{"compound": "Np2Rh3Pt3", "space_group": "No. 47", "method": "r2SCAN", "nearest neighbours (Np–Rh) [Å]": 2.85, "nearest neighbours (Pt–Pt) [Å]": 2.85, "nearest neighbours (Rh–Pt) [Å]": 2.85}
{"compound": "Y3SiTe2", "space_group": "No. 71", "system": "(011)-oriented surface, top layer half a plane of Y, then Te", "method": "r2SCAN+rVV10", "surface energy [J/m²]": 1.13}
{"compound": "Ca2Ir5InSi2", "space_group": "No. 127", "method": "r2SCAN", "mean Bader charge (Ca) [e]": 1.38, "mean Bader charge (Ir) [e]": -1.24, "mean Bader charge (In) [e]": 0.66, "mean Bader charge (Si) [e]": 1.38}
{"compound": "CuScS2", "space_group": "No. 62", "method": "r2SCAN", "mean phonon frequency (Cu) [cm-1]": 112, "mean phonon frequency (Sc) [cm-1]": 200, "mean phonon frequency (S) [cm-1]": 253}